Simulation summary

PBEsol gives Ta2MnPd9 in No. 123 (remark: other calculations of this phase find no net moment) a total spin moment of 5.00 μB per formula unit.